When MAX-phase Zr2InN is calculated with DFT-r2SCAN, the elongation of the equilibrium shape is 1.28, the flatness of the equilibrium shape is 1, the share of the equilibrium shape on its main form of face is 48 %, the mean surface energy of the equilibrium shape is 1.606 J/m², the formation energy of a 5 nm particle is -0.998 eV per atom and the sphericity of the equilibrium shape is 0.93. When G-phase Ti6Ni16Si7 is calculated with DFT-r2SCAN, the elongation of the equilibrium shape is 1, the flatness of the equilibrium shape is 1, the share of the equilibrium shape on its main form of face is 54 %, the mean surface energy of the equilibrium shape is 2.438 J/m², the formation energy of a 5 nm particle is -0.501 eV per atom and the sphericity of the equilibrium shape is 0.97. We ran r²SCAN+rVV10 on Ca7AgCu6O12Cl4 [Amm2, no. 38] and found that its elongation of the equilibrium shape is 1.02, its sphericity of the equilibrium shape is 0.65 and its formation energy of a 5 nm particle is -1.920 eV per atom. When Ti2CN [I41/amd, no. 141] is calculated with DFT-r2SCAN, the elongation of the equilibrium shape is 1.02, the flatness of the equilibrium shape is 1, the mean surface energy of the equilibrium shape is 1.62 J/m², the formation energy of a 5 nm particle is -1.359 eV per atom and the sphericity of the equilibrium shape is 0.81. When Ti4CN3 [R-3m] is calculated with DFT-r2SCAN, the elongation of the equilibrium shape is 1, the flatness of the equilibrium shape is 1, the share of the equilibrium shape on its main form of face is 100 %, the mean surface energy of the equilibrium shape is 1.572 J/m², the formation energy of a 5 nm particle is -1.579 eV per atom and the sphericity of the equilibrium shape is 0.81. When ZrTaC [Pnma, no. 62] is calculated with DFT-r2SCAN, the elongation of the equilibrium shape is 1.04, the flatness of the equilibrium shape is 1.083, the share of the equilibrium shape on its main form of face is 32 %, the mean surface energy of the equilibrium shape is 2.48 J/m², the formation energy of a 5 nm particle is -0.351 eV per atom and the sphericity of the equilibrium shape is 0.95. We ran DFT-r2SCAN on Ti3Zn2In2 [Cmmm] and found that its elongation of the equilibrium shape is 1.18 and its sphericity of the equilibrium shape is 0.92.